DFT results

| formula | symmetry | theory | result |
|---|---|---|---|
| Sc2FeC2 | C2/m | r²SCAN | formation energy -0.5 eV per atom |
| In3Zn2Sn | P4/mmm | r²SCAN | volume 23 Å³ per atom |
| CuPO3F·2H2O | P21/c | r2SCAN+rVV10 | elastic constant (C11) 49.3 GPa; elastic constant (C12) 21.2 GPa; elastic constant (C13) 26.7 GPa; elastic constant (C22) 58.7 GPa; elastic constant (C23) 21.1 GPa; elastic constant (C33) 62.3 GPa |
| RuPdPt2 | P4/mmm | r²SCAN | states at Fermi level with spin-orbit coupling 1.15 per eV per atom |